DFT-PBEsol run on orthorhombic PtRb2Se2 in #71, +3.6% isotropic strain within the (100) plane finished: static dielectric constant = 11.1
DFT (r2SCAN) run on trigonal Zr6O2N in #162, (0001) surface plane finished: surface energy = 1.66 J/m2
DFT-PBEsol run on monoclinic ordered BaSi0.25Ge0.75 in #8, +0.8% [010] uniaxial strain finished: density of states within about 0.2 eV of the Fermi level = 0.349 states/eV per atom, energy relative to the unstrained cell = 0.357 meV/atom, uniaxial stress, positive in tension = 0.464 GPa
DFT (r2SCAN) run on hexagonal IrRe in #187 finished: formation energy = -0.21 eV/atom